Simulation summary

| crystal | symmetry | system | theory | result |
|---|---|---|---|---|
| intermetallic Y4NiGa | P21/m | - | r2SCAN meta-GGA | nearest-neighbour Y–Ni distance 2.64 Å; nearest-neighbour Y–Ga distance 2.95 Å |
| calcium platinum indium phosphide (Ca2Pt7InP3) | I-4m2 | - | r2SCAN meta-GGA | real permittivity ε′ at 633 nm -1.8; imaginary relative permittivity (2nk) at 633 nm 21 |
| intermetallic YScPdPt | F-43m | - | r2SCAN meta-GGA | Fermi-level density of states g(E_F) in the presence of SOC 0.54 per eV per atom |
| C24H16N8O12 | P-1 | - | r2SCAN+rVV10 | average partial charge on carbon by Bader partitioning 0.32 e; average partial charge on hydrogen by Bader partitioning 0.20 e; average partial charge on oxygen by Bader partitioning -0.73 e; average partial charge on nitrogen by Bader partitioning -0.26 e |
| tetragonal TiRh | - | (101) face | r2SCAN meta-GGA | work function 4.27 eV |
| AlIn3P2AsSb | P1 | - | r2SCAN meta-GGA | hole effective mass (harmonic mean over directions) 0.166 m₀; highest zone-center phonon frequency of the computed cell 404.3 cm⁻¹; In4P2AsSb–Al4P2AsSb mixing energy (I-4 endmembers as reference) 2.467 meV per atom |
| CsSn3BiSb2 | Pnma | - | HSE06 hybrid DFT | heat of formation -0.19 eV per atom |
| HgFeHF6 | P1 | - | r2SCAN+U shifted to the HSE06 gap | photon energy at which the direct absorption coefficient reaches 1 μm⁻¹ 4.82 eV; calculated onset–gap separation (E_onset − E_gap) 0.38 eV; photon energy at which the direct absorption coefficient reaches 10 μm⁻¹ 5.29 eV; direct contribution to the absorption coefficient at 589 nm 0.00 per μm; η_max of an ideal 0.5 μm thick solar cell (direct transitions only) 0.0 % |